Calculated properties

Q: What does r2SCAN+rVV10 give for melt-quenched amorphous Y–Hf–Al–O (14.7 at.% Y, 11.7 at.% Hf, 11.3 at.% Al and 62.3 at.% O) (remark: a learned potential made the glass; this method failed its lab check; its conductivities tend to be low)?
A: The Allen–Feldman κ at 100 K is 0.414 W m-1 K-1, the Allen–Feldman κ at 150 K is 0.584 W m-1 K-1, the Allen–Feldman κ at 200 K is 0.710 W m-1 K-1, the Allen–Feldman κ at 250 K is 0.800 W m-1 K-1, the Allen–Feldman κ at 400 K is 0.945 W m-1 K-1 and the Allen–Feldman κ at 500 K is 0.990 W m-1 K-1.